Ba2Cu3P4 (Ibam), (010) surface, ending in half a plane of Cu over Ba; r²SCAN; work function 2.66 eV
ScYTe(100) surface (P4/nmm), 10.5 Å film; r²SCAN; work function 3.33 eV
Pt₂IrLa₃(100) surface (C2/m), 6.9 Å film; GAM; work function 3.22 eV
PdNb₂Se₆(101̄) surface (C2/m), terminated by Se over Se and Nb; r2SCAN+rVV10; work function 5.43 eV